Computed values

- FrPd2Sb (Pmmn, #59): r2SCAN+rVV10 Re ε_r at 633 nm wavelength 2.3, ε_2 at 633 nm 5.1
- Y2Ni3Ga6 (P-62m, #189): r²SCAN Re ε_r at 633 nm wavelength -5.0, ε_2 at 633 nm 12
- MgSc2TaN4 (P2/m, #10): r²SCAN Re ε_r at 633 nm wavelength 2.1, ε_2 at 633 nm 0.98
- CoCuGa2 (P4/mmm, #123): r²SCAN Re ε_r at 633 nm wavelength 1.6, ε_2 at 633 nm 17
- Mg3Au4Zn7 (C2/m): r²SCAN Re ε_r at 633 nm wavelength -17, ε_2 at 633 nm 22
- SrMg2Al9 (R-3m, #166): r²SCAN Re ε_r at 633 nm wavelength -24, ε_2 at 633 nm 27
- La2Mg3Zn (R-3m): r²SCAN Re ε_r at 633 nm wavelength -11, ε_2 at 633 nm 19
- Ca2LaAl9 (R-3m, #166): r²SCAN Re ε_r at 633 nm wavelength -14, ε_2 at 633 nm 26
- CaRhIrGe2 (I-4m2, #119): r²SCAN Re ε_r at 633 nm wavelength 2.4, ε_2 at 633 nm 15
- SrAgGaAl2 (Imm2, #44): r²SCAN Re ε_r at 633 nm wavelength 4.3, ε_2 at 633 nm 18
- TaCoNiRh (Pmmm, #47): r²SCAN Re ε_r at 633 nm wavelength 20, ε_2 at 633 nm 51
- ThCoSn (P-62m, #189): r²SCAN Re ε_r at 633 nm wavelength 8.3, ε_2 at 633 nm 27